crystal	space group	functional	result
MnPd2F6	P2	r2SCAN+U	unit cell volume 241.9 Å³; number of atoms in the cell 18
BaTeF6	C2/m	GGA-PBEsol	unit cell volume (Z = 2) 410.3 Å³